## Nb4W5 (space group I4/mmm)
DFT-r2SCAN results
unit cell volume: 300.8 Å³
number of formula units Z: 2

## trigonal SiTe2Th2 (space group P-3m1)
r²SCAN+D4 results
unit cell volume (5 atoms): 176.5 Å³
volume per atom: 35.30 Å³

## orthorhombic strontium manganese nitride (Sr3Mn2N4) (space group Pnna)
DFT-r2SCAN results
unit cell volume (36 atoms): 561.2 Å³

## Ti2NP (space group R3m)
DFT-PBEsol results
unit cell volume (hexagonal axes): 141.9 Å³
number of atoms in the cell: 12